DFT results

[HSE06] Mg3CdO4 [Pmn21]: total magnetic moment per formula unit = 0.00 μB
[r2SCAN+U] CuMg4O5 [P-1]: total magnetic moment per formula unit = 0.00 μB
[r2SCAN] Ti2NH2 [P-3m1]: total magnetic moment per formula unit = 0.00 μB
[r2SCANh] Pt3Bi2S2 [I213]: total magnetic moment per formula unit = 0.00 μB
[r2SCAN+rVV10] RbNaPu2Cl8 [P2/m]: total magnetic moment per formula unit = 0.00 μB
[r2SCAN] SrZn2N2 [P-3m1]: total magnetic moment per formula unit = 0.00 μB
[r2SCAN] BaCoRhP2 [I-4m2]: total magnetic moment per formula unit = 0.00 μB
[rMS-RPBEl] Sc2CoPd [P4/mmm] (remark: other calculations of this phase find no net moment): total magnetic moment per formula unit = 0.79 μB